Computed values

Crystal, Symmetry, Method, G [GPa], E [GPa], Poisson coefficient, Crystal density [g/cc], Modulus of hydrostatic compression [GPa], Universal anisotropy
Zr4ZnP, P4/mcc, r²SCAN, 64.7, 165, 0.27, 6.63, 121, 0.47